DFT results

r2SCAN+rVV10 run on Pd3YBa2Sb4 (P-4m2, #115) finished: per-atom electron population of the occupied Ba(5p) states = 6.0, centroid of the occupied Ba 5p PDOS (EF = 0) = -13.58 eV, per-atom electron population of the occupied Y(4d) states = 2.1, centroid of the occupied Y 4d PDOS (EF = 0) = -2.13 eV, per-atom electron population of the occupied Pd(4d) states = 9.4, centroid of the occupied Pd 4d PDOS (EF = 0) = -2.92 eV
r2SCAN+U run on Nd2NiMnO6 (P21/c) finished: bulk modulus B = 176 GPa
r²SCAN run on FeY2C4 (Ibam, #72) finished: magnetization M = 0.00 μ_B/atom
r²SCAN run on Cs4HgGa12Sb6P4 (I-43m) finished: bulk modulus B = 52 GPa
r²SCAN run on Mg4Pt15Sn (P4/mmm), 119Sn Mössbauer spectrum finished: isomer shift at Sn nuclei (CaSnO3 or SnO2 standard) = 1.51 mm/s, electric quadrupole splitting at the tin nucleus = -0.19 mm/s, Vzz(Sn) = 2.31 ×10²¹ V/m², asymmetry parameter η of the Sn EFG tensor = 0.00
r²SCAN run on Zn2CoZr (Pmmn, #59) finished: Zr 4d partial density of states at the Fermi level per eV per Zr atom = 0.93, Co 3d partial density of states at the Fermi level per eV per Co atom = 0.67, Zn 3d partial density of states at the Fermi level per eV per Zn atom = 0.014
r2SCAN+U run on Mg6ZnMnO8 (P4/mmm), at 300 K finished: intragrain lattice thermal conductivity along a for a grain size of 100 nm = 9.6 W/m·K, b-axis κph within one 100 nm crystallite = 9.6 W/m·K, phonon thermal conductivity in the c direction inside one 100 nm grain = 8.5 W/m·K
r2SCAN+SOC run on W13Cu3 (Amm2, #38) finished: atomic volume = 15.3 Å^3/atom
WC run on (10-11) NiPt2Si4 surface (R-3m, #166), thickness t = 9.7 Å finished: work function Φ = 4.82 eV
r²SCAN run on Al5Mg12Ba2 (R-3m, #166) finished: bulk modulus B = 40 GPa
r²SCAN run on Nb3AsTe3 (P63/m) finished: largest phonon frequency in the Brillouin zone = 261 cm-1, arithmetic mean of the phonon frequencies = 157 cm-1, Debye temperature from the mean lattice vibrational frequency = 300 K, largest frequency gap in the phonon band structure = 8 cm-1, energy of zero-point lattice vibrations = 29.1 meV/atom, mass-specific isochoric heat capacity at 298 K = 0.225 J g⁻¹ K⁻¹
r²SCAN run on Ga12Zn6Au (R-3, #148) finished: spectral width of the hyperbolic regime = 0.00 eV, ⟨ε2^inter⟩ (800–2500 nm) = 101